S_Se in InSbSe (Cm) (site 2a at 0.42 0 0.74, in the growth that favours it most) was studied in r²SCAN+rVV10 with HSE06 band edges, where its ΔHf (EF = E_VBM + Eg/2) equals 0.07 eV.